Simulation summary

Within r2SCAN meta-GGA, the (001) face of orthorhombic BaCuO<sub>2</sub> (barium cuprate) (Cmcm) (BaCuO<sub>2</sub>-terminated, with BaCuO<sub>2</sub>, pattern: 1 of 2 that end so beneath) is found to have a sphere-integrated magnetic moment of the topmost copper atoms of 0.37 μ_B.

Within r2SCAN meta-GGA, double perovskite ReFeCa<sub>2</sub>O<sub>6</sub>(010) (terminated by half a plane of O, with half a plane of O, Ca, O, FeRe, O, Ca, 2 O, 2 O and Ca beneath) is found to have a sphere-integrated magnetic moment of the topmost iron atoms of 3.36 μ_B and a sphere-integrated magnetic moment of the topmost rhenium atoms of 0.29 μ_B.

Within r2SCAN meta-GGA, the (10-10) surface of Dy3CoAlS7 (P63) (ending in half a plane of Co over S, S, S, Dy, Dy, S, AlS, Dy, S, S, S, S, Dy, AlS, S, Dy, Dy, S, S, S and 2 Co) (remark: 4f moments left out) is found to have a sphere-integrated magnetic moment of the topmost cobalt atoms of 2.14 μ_B.